Computed values

| Formula | Symmetry | System | Method | Remark | Result |
|---|---|---|---|---|---|
| BaCu2Bi2 | P4/nmm | - | r²SCAN+rVV10 | - | optical dielectric constant (real part, 633 nm) 9.8; imaginary part of the relative permittivity at 633 nm 15 |
| AlCl2I | C2/m, no. 12 | keeping the GaCl2I lattice | LDA | - | min. optical phonon freq. at Γ (imag. as negative) 37.06 cm-1 |
| Ta6Mo2Os | C2/m | 189Os Mössbauer spectrum | r2SCAN | - | Os isomer shift relative to a ¹⁸⁹Ir source -1.08 mm/s |
| CuZn3Al12 | P4/mmm, no. 123 | - | r2SCAN | - | B0 93 GPa |
| TaVS2Se2 | R3m, no. 160 | - | rMS-RPBEl | doubtful: it includes the strain energy of another functional's geometry | E_f -0.8 eV/atom |
| YBi2ScO6 | R3, no. 146 | - | r2SCAN | - | E_f -2.5 eV/atom |
| ZrCoBi | F-43m | at 300 K | r2SCAN | - | median heat-carrier MFP 60 nm; median phonon group velocity (heat-carrying modes) 2.4 km s⁻¹; median phonon lifetime (heat-carrying modes) 23 ps |
| Cs3HoTm2Se6 | C2/m, no. 12 | - | r²SCAN+rVV10 shifted to the HSE06 gap | - | refractive index along c* at a wavelength of 589 nm 2.36; real part of the refractive index for E ∥ b at 589 nm 2.45; a-axis refractive index at 589 nm 2.45 |
| BaFeTeO6 | P312, no. 149 | - | r²SCAN+U | - | B0 93 GPa |
| Ba4VN4 | P-1, no. 2 | - | HSE06 + spin-orbit coupling | - | S (undoped, τ ∝ 1/DOS, 300 K) -216 μV K⁻¹; S (undoped, τ ∝ 1/DOS, 600 K) -23 μV K⁻¹; S (undoped, τ ∝ 1/DOS, 900 K) 35 μV K⁻¹ |
| Fe2PtCu | I4/mmm, no. 139 | - | r2SCAN | - | color coordinate L* 83; CIE 1976 a* coordinate -1; CIE b* 9; CIELAB chroma C* 9 |
| Ti5Ga | Cmmm, no. 65 | - | PBEsol | - | V/N 16 Å³/atom |